Computed values

| Crystal | Space group | Method | Remark | Net moment per formula unit [μB] |
|---|---|---|---|---|
| NaCoF6 | R-3 | BLYP | another spin order may be lower | 2.0 |